{"compound": "monoclinic RhPd3Bi8", "space_group": "P2/m", "method": "linear response in r2SCAN", "EPC constant λ calculated with r2SCAN": 0.43}